Computed values

Calculations on monoclinic Rb2CO3 (rubidium carbonate) (P2_1/c, monoclinic) with r2SCAN+rVV10 yield a unit cell volume of 413.0 Å³, a number of formula units Z of 4 and a volume per atom of 17.21 Å³.

Calculations on cubic CsRbAu2 (Fm-3m, cubic) with DFT (PBE) yield a unit cell volume of 634.7 Å³ and a number of formula units Z of 4.

With rev-vdW-DF2, we obtain for D022 titanium trialuminide a unit cell volume of 126.2 Å³ and a number of atoms in the cell of 8.

Calculations on Ba2CaNbS6 (C2/m) with PET-OMat-S (machine-learned potential) yield a unit cell volume (20 atoms) of 525.8 Å³.

With BEEF-vdW, we obtain for cubic Cu3AsSe4 (P-43m, cubic) a unit cell volume (8 atoms) of 182.7 Å³.

With rev-vdW-DF2, we obtain for NbSn2Se4Te2 (P3m1) a unit cell volume (Z = 1) of 235.1 Å³ and a volume per atom of 26.12 Å³.

Calculations on Fe6ZnGa2 (Fmmm) with DFT (r2SCAN) yield a unit cell volume of 445.0 Å³ and a number of formula units Z of 4.

Calculations on PdRuIrNiSi8 (P2/m) with PET-OMat-S (machine-learned potential) yield a unit cell volume of 181.1 Å³ and a number of atoms in the cell of 12.

Calculations on trigonal MgHgUI6 (P312, trigonal) with r2SCAN+rVV10 yield a unit cell volume of 409.6 Å³, a number of atoms in the cell of 9 and a volume per atom of 45.51 Å³.

With r2SCAN+rVV10, we obtain for Ag2HgSnTe4 (I-4) a unit cell volume of 534.2 Å³ and a number of atoms in the cell of 16.

With r2SCAN+rVV10, we obtain for hexagonal Li2CdSi (P6_3/mmc, hexagonal) a unit cell volume of 140.9 Å³ and a number of formula units Z of 2.

Calculations on tetragonal TlGaTi4O10 (I4/m, tetragonal) with DFT (r2SCAN) yield a unit cell volume (Z = 8) of 1536 Å³ and a volume per atom of 12.00 Å³.

With N12, we obtain for trigonal Ga6N5As (P31m, trigonal) a unit cell volume of 152.3 Å³ and a number of formula units Z of 1.

With r2SCAN+rVV10, we obtain for NaCl-type barium telluride a unit cell volume of 345.3 Å³ and a number of formula units Z of 4.

With DFT (r2SCAN), we obtain for trigonal Zn3AuInO5 (P3m1, trigonal) a unit cell volume (10 atoms) of 129.2 Å³ and a volume per atom of 12.92 Å³.

With DFT (r2SCAN), we obtain for rhombohedral Ta2ZnC (R-3m, rhombohedral) a unit cell volume (hexagonal axes) of 170.3 Å³, a number of formula units Z of 3 and a volume per atom of 14.19 Å³.